| crystal | symmetry | case | functional | result |
|---|---|---|---|---|
| half-Heusler TiRuSb | F-43m | - | r²SCAN+rVV10 | largest atomic moment 0.53 μB; magnetisation 0.17 T; size of the spin polarisation at Fermi level 45 %; lead of parallel spins over the best other order 13.4 meV per magnetic atom |
| zinc-blende GaAs | F-43m | +2.4% uniaxial strain along [110], other dimensions held | GFN1-xTB (tight binding) | energy relative to the unstrained cell 4.166 meV/atom; uniaxial stress, positive in tension 2.232 GPa |
| Se3 Zr2 | C2/m | - | r²SCAN, from the optical spectrum | plasma energy of the free electrons 3.72 eV |
| B2 IrAl | Pm-3m | - | PBEsol | bulk modulus 249 GPa |